Simulation summary

Compound & Symmetry & Theory & Remark & Result \\
\hline
CeRuC2 & Cmcm & DFT-r2SCAN & - & magnetic moment 0.00 μB per formula unit \\
lithium platinate (Li$_2$PtO$_3$) & C2/m & DFT-r2SCAN & - & total spin moment 0.00 μB per formula unit \\
Hf$_2$Se$_6$Ti & Immm & DFT-PBE & another spin order may be lower & magnetic moment 0.65 μB/formula unit \\
beryllium phosphate (Be$_3$(PO$_4$)$_2$) & R3 & DFT-r2SCAN & - & total magnetic moment 0.00 μB/formula unit \\